Computed values

(0 0 1)-oriented Ga3Co2La3 surface in Cmcm; DFT-r2SCAN; surface energy γ 0.78 J/m2
SrZn2N2 in P-3m1, (20-21) surface; DFT-r2SCAN; surface energy γ 0.84 J/m2
(0001)-oriented Mg2CaAs2 surface in P-3m1, Mg termination above As; DFT-r2SCAN; surface energy γ 0.71 J/m2
lithium chloride (LiCl) in F-43m, (1 1 0)-oriented surface, 3.8 Å film; DFT-PBEsol; surface energy γ 0.22 J/m2
(0 0 1)-oriented stannite SnBeCu2Se4 surface; DFT-r2SCAN; surface energy γ 0.39 J/m2
(1 0 0)-oriented AlMnSi surface in P4/nmm; DFT-r2SCAN; surface energy γ 1.66 J/m2
rock-salt YS in Fm-3m, (100) surface; r2SCAN+rVV10; surface energy γ 0.83 J/m2
(2 1 1)-oriented L12 In3Sc surface; DFT-r2SCAN; surface energy γ 0.75 J/m2
(1 2 -2)-oriented MgY2NSe2F surface in P-1; DFT-r2SCAN; surface energy γ 0.69 J/m2
(1 0 0)-oriented orthorhombic CoLa2O4 surface in Cmce; DFT-r2SCAN; surface energy γ 0.96 J/m2
Ti6Ge2C in P-3m1, (01-11) surface; DFT-r2SCAN; surface energy γ 1.81 J/m2
Ba8Sr7CaBi8In8O48 in P1, (-111) surface; DFT-r2SCAN (remark: may be polar); surface energy γ 1.17 J/m2
(0001)-oriented InHgAc surface in P6_3mc; r2SCAN+rVV10; surface energy γ 1.12 J/m2
(11-20)-oriented rhombohedral barium metatitanate surface, a half layer of O termination above BaTiO; DFT-r2SCAN; surface energy γ 1.26 J/m2
(1 1 0)-oriented ZnCd2Te2Se surface in Cmc2_1; r2SCAN+rVV10; surface energy γ 0.38 J/m2
(0 1 0)-oriented Bi2CoY6 surface in Imm2; r2SCAN+rVV10; surface energy γ 1.02 J/m2